MgFe4Ge2 (No. 136) was studied in PBE, where its cell volume (14 atoms) equals 193.1 Å³.
Bi8O8Te3S (P4/mmm) was studied in r2SCAN, where its volume of the unit cell (Z = 1) equals 395.6 Å³.
Within rigid-ion Morse (force field), SnZrSiO6 (No. 3) is found to have a volume of the conventional unit cell of 191.5 Å³ and a number of atoms in the cell of 9.
Within r2SCAN, KAl(CN2)2 (No. 142) is found to have a conventional cell volume (64 atoms) of 929.3 Å³.
Within SevenNet-0 (machine-learned potential), TaVW2 (No. 10) is found to have a unit-cell volume (Z = 1) of 64.33 Å³.
TiNbCo4 (No. 216) was studied in revPBE, where its cell volume (Z = 4) equals 304.7 Å³.
Within PBEsol, HfGeSi4O12 (No. 5) is found to have a unit cell volume (Z = 2) of 507.7 Å³.
Within PBEsol, CaSn2Bi (No. 123) is found to have a unit-cell volume (4 atoms) of 108.9 Å³.
MnRuIr3 (C2/m) was studied in r2SCAN, where its unit cell volume equals 278.0 Å³ and its number of atoms in the cell equals 20.
Within rVV10, CaSn2Br6 (No. 12) is found to have a volume of the unit cell (Z = 2) of 604.7 Å³.
Within r2SCAN, Ba2Sn (No. 62) is found to have a unit cell volume of 532.9 Å³ and a number of formula units Z of 4.
Within revPBE, orthorhombic germanium(II) selenide (remark: it relaxed far from the starting structure) is found to have a unit cell volume (Z = 4) of 307.3 Å³.
ScBeB2 (No. 63) was studied in r2SCAN, where its volume of the conventional unit cell (16 atoms) equals 151.7 Å³.
La3Ag3As4 (C2/m) was studied in r2SCAN, where its cell volume V equals 523.8 Å³, its number of formula units Z equals 2 and its volume per atom equals 26.19 Å³.
KZnH2F (No. 62) was studied in r2SCAN, where its cell volume equals 322.8 Å³ and its number of formula units Z equals 4.
Within r2SCAN, PbCeCuSe4 (No. 11) is found to have a volume of the conventional unit cell (14 atoms) of 347.5 Å³.
AgSbSiO5 (No. 15) was studied in r2SCAN, where its cell volume equals 389.4 Å³, its number of formula units Z equals 4 and its volume per atom equals 12.17 Å³.
Cu4InGaAl2S8 (No. 38) was studied in SevenNet-l3i5 (machine-learned potential), where its unit cell volume equals 623.6 Å³ and its number of atoms in the cell equals 32.
ZnBe7O8 (P-4m2) was studied in r2SCAN, where its conventional cell volume (16 atoms) equals 117.8 Å³.
Within LDA, Al3P2As (No. 156) is found to have a unit cell volume of 125.0 Å³ and a number of formula units Z of 1.
Sm2O2Se (No. 164) was studied in HSE06, where its conventional cell volume (Z = 1) equals 92.65 Å³.
Within PBE, Ga4BiSb3 (I4mm) (remark: doubtful) is found to have a unit cell volume of 425.0 Å³ and a number of atoms in the cell of 16.
GaIn2BP4 (No. 38) was studied in r2SCAN, where its unit cell volume (16 atoms) equals 327.0 Å³.
ScGe2SbTe5 (P3m1) was studied in optPBE-vdW, where its volume of the conventional unit cell equals 273.7 Å³ and its number of atoms in the cell equals 9.